r2SCAN+rVV10 shifted to the HSE06 gap run on FrAuPo2 in P4/mbm finished: RI at 589 nm (polarization ⊥ c) = 4.81, n (E ∥ c, λ = 589 nm) = 2.33
r2SCAN run on K2PaWO6 in Fm-3m finished: interband imaginary permittivity ε″ at 0.5 eV = 4.0, interband imaginary permittivity ε″ at 0.75 eV = 1.1, interband imaginary permittivity ε″ at 1 eV = 0.53, interband imaginary permittivity ε″ at 1.25 eV = 3.3, interband imaginary permittivity ε″ at 1.5 eV = 5.3, interband imaginary permittivity ε″ at 2 eV = 1.1
r2SCAN+rVV10 run on CrSiSe3 in R-3, at 300 K finished: phonon thermal conductivity along the a axis = 26 W/(m K), κph ∥ b = 26 W/(m K), κL along c = 2.2 W/(m K)
r2SCAN+rVV10 run on Sb2S in P-3m1 finished: bulk elastic modulus = 36 GPa
r2SCAN+rVV10 run on MoS2 on In2Se3-tet finished: Eb = 14.59 meV/Å², van der Waals gap = 3.446 Å, interfacial dipole = 0.038 eV
r2SCAN+U run on Cu3Sc2InO6 in P63/mcm finished: mass per unit volume = 5.19 g cm⁻³, energy relative to competing phases = 25 meV/atom
r2SCAN+rVV10 with HSE06 band edges run on Fm-3m Cu(100) on Pnma Cs2S(100) (remark: this method failed a lab check: a barrier's change between two metals on one substrate) finished: electron barrier height = 2.77 eV, hole barrier height = 0.444 eV
HSE06 run on Na₅HF₄ in R-3m finished: computed Eg^dir = 6.56 eV, computed band-gap energy (incl. SOC) = 4.84 eV
r2SCAN run on Hf2Rh5Pt in Pbam finished: nearest-neighbour bond length d(Hf–Rh) = 2.74 Å, nearest-neighbour bond length d(Rh–Pt) = 2.77 Å, closest Rh–Rh contact distance = 2.77 Å
r2SCAN+U run on perovskite dysprosium cobaltite finished: mass per unit volume = 8.77 g cm⁻³
r2SCAN run on (111)-oriented ordered Sn₀.₅Ge₀.₅ surface in P2₁/m finished: surface ionisation energy = 4.29 eV
PBEsol run on MnCo₇ in Fm-3m, +1% (110) biaxial strain (remark: doubtful) finished: magnetization M = 1.69 μB/atom